First-principles data

With r2SCAN, we obtain for the Mn-Rh compound Mn2Rh in No. 63 a cell volume V of 167.3 Å³ and a number of atoms in the cell of 12. Calculations on ordered Zr0.2Ti0.8N in No. 166 with GFN1-xTB (tight binding) yield a cell volume V (hexagonal axes) of 280.5 Å³, a number of atoms in the cell of 30 and a volume per atom of 9.349 Å³. Calculations on LiTi2Br8 (lithium titanium bromide) in No. 12 with r²SCAN+U+rVV10 yield a cell volume V (22 atoms) of 699.4 Å³. Calculations on Ca2LaSi6 (calcium lanthanum silicide) in No. 191 with PBEsol yield a cell volume V of 182.2 Å³ and a number of atoms in the cell of 9. Calculations on the Ta-Cu-Co-Ni compound Ta2CuCo3Ni2 in No. 65 with PBEsol yield a cell volume V of 189.9 Å³ and a number of formula units Z of 2. Calculations on AgCoO3 (silver cobalt oxide) in No. 2 with r²SCAN+U yield a cell volume V (Z = 2) of 105.5 Å³. With PBEsol, we obtain for ordered Hf0.25Zr0.75Sb0.5P0.5 in No. 156 a cell volume V of 163.7 Å³ and a number of atoms in the cell of 8. With PET-OMat-S (machine-learned potential), we obtain for the Cu-Ga-Al compound Cu2GaAl2 in No. 156 a cell volume V of 75.18 Å³ and a number of atoms in the cell of 5. Calculations on TaVMo2O11 (tantalum vanadium molybdenum oxide) in No. 160 with PET-OMat-S+D3(BJ) (machine-learned potential) yield a cell volume V (hexagonal axes) of 678.0 Å³ and a number of atoms in the cell of 45. Calculations on the Ta-Mo compound TaMo6 in No. 166 with PBEsol yield a cell volume V (hexagonal axes, Z = 3) of 327.8 Å³. Calculations on Rb3Ag2GaS4 (rubidium silver gallium sulfide) in No. 14 with r²SCAN+rVV10 yield a cell volume V of 1186 Å³ and a number of atoms in the cell of 40. With MACE-MPA-0 (machine-learned potential), we obtain for CsCl-type AgLa a cell volume V (Z = 1) of 56.27 Å³. Calculations on nickel(II) sulfide (NiS) in No. 63 with r2SCAN yield a cell volume V of 112.9 Å³ and a number of atoms in the cell of 8. With rVV10, we obtain for ZnMgI3Br in No. 1 a cell volume V of 224.2 Å³ and a number of formula units Z of 1. With LDA, we obtain for Ga2AlP3 (gallium aluminum phosphide) in No. 156 a cell volume V of 118.9 Å³, a number of formula units Z of 1 and a volume per atom of 19.81 Å³. With rVV10, we obtain for TlWOI3Br in No. 8 a cell volume V (Z = 2) of 427.1 Å³. Calculations on Tb5Mn2O12 (terbium manganese oxide) in No. 12 with r²SCAN+U yield a cell volume V of 485.6 Å³ and a number of atoms in the cell of 38. With r²SCAN+U, we obtain for FeKSiO4 in No. 173 a cell volume V of 215.0 Å³ and a number of atoms in the cell of 14. Calculations on W4TaNbCN5 in No. 6 with MACE-MPA-0 (machine-learned potential) yield a cell volume V (12 atoms) of 123.4 Å³ and a volume per atom of 10.29 Å³. Calculations on SnGe3S7Se in P3m1 with PBE+D3(BJ) yield a cell volume V of 245.2 Å³ and a number of formula units Z of 1. Calculations on the Sr-Pt-In compound Sr2Pt2In in No. 65 with r2SCAN yield a cell volume V of 265.6 Å³ and a number of atoms in the cell of 10. With MS-PBEl, we obtain for the Mg-Zr compound Mg5Zr3 in No. 139 a cell volume V of 358.3 Å³ and a number of atoms in the cell of 16. Calculations on chromium diboride (CrB2) in No. 166 with PBE yield a cell volume V (hexagonal axes, 18 atoms) of 141.1 Å³. Calculations on orthorhombic zinc silicon nitride with PBE+D3(BJ) yield a cell volume V of 165.8 Å³ and a number of atoms in the cell of 16. Calculations on K3GaSe3 (potassium gallium selenide) in No. 12 with r²SCAN+rVV10 yield a cell volume V (28 atoms) of 883.1 Å³. With PBE, we obtain for palladium (Pd) in No. 225 a cell volume V of 61.23 Å³, a number of atoms in the cell of 4 and a volume per atom of 15.31 Å³. Calculations on GaSn2As (gallium tin arsenide) in No. 122 with BEEF-vdW yield a cell volume V of 499.4 Å³, a number of formula units Z of 4 and a volume per atom of 31.21 Å³. Calculations on Mg2CdCl6 (magnesium cadmium chloride) in No. 12 with PET-OMat-S+D3(BJ) (machine-learned potential) yield a cell volume V of 417.5 Å³, a number of formula units Z of 2 and a volume per atom of 23.19 Å³. With PET-MAD-S 1.6 (machine-learned potential), we obtain for Al2In4N3As3 in No. 156 a cell volume V (12 atoms) of 235.4 Å³. With EAM (force field), we obtain for the Ti-Mo-Al compound Ti5Mo4Al in No. 123 a cell volume V of 166.7 Å³, a number of formula units Z of 1 and a volume per atom of 16.67 Å³. With EAM (force field), we obtain for the Ta-W compound Ta2W3 in No. 166 a cell volume V (hexagonal axes, Z = 3) of 248.7 Å³. With r²SCAN+rVV10, we obtain for InAg2BS4 in No. 82 a cell volume V of 319.0 Å³ and a number of formula units Z of 2.